Calculated properties

- GaGeCN [P3m1]: DFT-HSE06 unit cell volume 46.52 Å³, number of formula units Z 1, volume per atom 11.63 Å³